Calculated properties

ScCuSrTe3 (#63) by AMSET without the carriers' screening of phonons (r2SCAN's bands fitted to HSE06's, with spin-orbit coupling) -> p-type carrier mobility at 600 K computed with AMSET 30 cm² V⁻¹ s⁻¹, maximum p-type power factor at 600 K from AMSET 8.0 μW/(cm K²), Seebeck coefficient calculated with AMSET at 600 K and a hole concentration of 10¹⁹ cm⁻³ 271 μV/K, ZT_max (p-type, T = 600 K, κ_ph assumed) 0.25, second-best-axis μ_p at 600 K computed with AMSET 33 cm² V⁻¹ s⁻¹, inverse hole lifetime due to polar phonons in the impurity-free crystal at 600 K 149.8 per ps
zircon-type HfSiO4(101)/tetragonal ZrO2(100) interface by r2SCAN+rVV10 -> work of separation 2.35 J/m², shortest interatomic distance across the interface 2.03 Å, interfacial dipole energy 0.41 eV